orthorhombic BaAgNiAl5 (space group #44) was studied in PBEsol+DMFT, where its Sommerfeld coefficient γ equals 6.032 mJ/(mol K²).
Within PBEsol+DMFT, monoclinic Ni3S (space group #12) is found to have a Sommerfeld coefficient γ of 15.176 mJ/(mol K²).
orthorhombic MoCo2 (space group #63) (under 10 GPa) was studied in PBEsol+DMFT, where its Sommerfeld coefficient γ equals 9.711 mJ/(mol K²).
Within PBEsol+DMFT, V3Nb3Ge2Si (space group P-62m) (at 10 GPa) is found to have a Sommerfeld coefficient γ of 42.606 mJ/(mol K²).
Within PBEsol+DMFT, zincblende MnN is found to have a Sommerfeld coefficient γ of 11.100 mJ/(mol K²).
cubic VFe3 (space group #221) (uniaxially strained by +1% along [111]) was studied in PBEsol+DMFT, where its Sommerfeld coefficient γ equals 47.28 mJ/(mol K²).
Within PBEsol+DMFT, tetragonal HfMoSi4 (space group #123) is found to have a Sommerfeld coefficient γ of 4.038 mJ/(mol K²).
Within PBEsol+DMFT, TiFe2Ga (space group Fm-3m) (-1.5% biaxial strain in the (001) plane) is found to have a Sommerfeld coefficient γ of 19.992 mJ/(mol K²).